Computed values

Cd4Se3S [Pmn21, No. 31], Cu-on-Cd substitution (CuCd) by the study of a defect (r2SCAN+rVV10, along one configuration coordinate) → width of the defect's emission band at half its height, at 300 K 0.24 eV, defect's Huang-Rhys factor 11.0
Al17O21N3 [P1, No. 1], Ca-on-Al substitution (CaAl) by the study of a defect (r2SCAN, along one configuration coordinate) → width of the defect's emission band at half its height, at 300 K 0.76 eV, defect's Huang-Rhys factor 13.2